First-principles data

## cubic perovskite RbSrCl3
r2SCAN+rVV10 results
volume of the unit cell: 176.1 Å³
number of formula units Z: 1

## SnH3Br (space group No. 31)
PET-MAD-S 1.6+D3(BJ) (machine-learned potential) results
volume of the unit cell: 203.5 Å³
number of atoms in the cell: 10

## PbMgSSe (space group R3m)
rev-vdW-DF2 results
volume of the unit cell (hexagonal axes, 12 atoms): 356.6 Å³

## L12 PdAu3
PBEsol results
volume of the unit cell: 65.34 Å³
number of formula units Z: 1
volume per atom: 16.34 Å³

## Pd2IrSiTe2 (space group No. 62)
r²SCAN results
volume of the unit cell (Z = 4): 465.1 Å³
volume per atom: 19.38 Å³

## Tl4PuSe4 (space group No. 12)
r2SCAN+rVV10 results
volume of the unit cell (Z = 2): 541.4 Å³
volume per atom: 30.08 Å³

## Y3Al4 (space group No. 71)
r²SCAN results
volume of the unit cell (14 atoms): 322.8 Å³

## Bi24SnGeO40 (space group No. 195)
r2SCANh results
volume of the unit cell: 1062 Å³
number of formula units Z: 1
volume per atom: 16.09 Å³